{"formula": "C₈H₉NO₆", "sg": "Pc", "xc": "r²SCAN+rVV10", "formation energy [eV/atom]": -0.57}
{"formula": "Bi₆GaO₁₂", "sg": "R3̄", "xc": "HSE06 hybrid DFT", "calculated gap of one spin [eV]": 3.80}
{"formula": "Sr₄Ga₂Si₅", "sg": "P2/m", "xc": "r2SCAN meta-GGA", "nearest neighbours (Si–Si) [Å]": 2.38, "nearest neighbours (Ga–Ga) [Å]": 2.41, "nearest neighbours (Sr–Si) [Å]": 3.17}
{"formula": "BiSBr", "sg": "Pnma", "xc": "r²SCAN+rVV10", "field gradient Vzz (Bi) [×10²¹ V/m²]": -20.9, "field gradient's asymmetry (Bi)": 0.77, "quadrupole coupling size (Bi) [MHz]": 213, "highest NQR line (Bi) [MHz]": 33.8, "field gradient Vzz (S) [×10²¹ V/m²]": -3.85, "field gradient's asymmetry (S)": 0.34}